Computed values

According to r2SCAN+rVV10, trigonal CsErTa<sub>6</sub>Br<sub>18</sub> (P-31c, trigonal) has a field gradient Vzz (Cs) of 3.06 ×10²¹ V/m², a field gradient's asymmetry (Cs) of 0.00, a quadrupole coupling size (Cs) of 0.254 MHz, a highest NQR line (Cs) of 0.054 MHz, a field gradient Vzz (Ta) of -4.89 ×10²¹ V/m² and a field gradient's asymmetry (Ta) of 0.21.

According to DFT-r2SCAN, rhombohedral SrNi<sub>2</sub>Zn (R3m, rhombohedral) has a field gradient Vzz (Sr) of -9.30 ×10²¹ V/m², a field gradient's asymmetry (Sr) of 0.00, a quadrupole coupling size (Sr) of 68.6 MHz, a highest NQR line (Sr) of 11.4 MHz, a field gradient Vzz (Zn) of 9.32 ×10²¹ V/m² and a field gradient's asymmetry (Zn) of 0.00.

According to DFT-r2SCAN, hexagonal strontium digermanide (P6<sub>3</sub>mc, hexagonal) has a field gradient Vzz (Sr) of -0.72 ×10²¹ V/m², a field gradient's asymmetry (Sr) of 0.00, a quadrupole coupling size (Sr) of 5.30 MHz and a highest NQR line (Sr) of 0.884 MHz.

At the DFT-r2SCAN level, orthorhombic Ca<sub>3</sub>Cu<sub>2</sub>Al<sub>2</sub> (Pbcm, orthorhombic) shows a field gradient Vzz (Cu) of 5.61 ×10²¹ V/m², a field gradient's asymmetry (Cu) of 0.15, a quadrupole coupling size (Cu) of 29.8 MHz and a highest NQR line (Cu) of 15.0 MHz.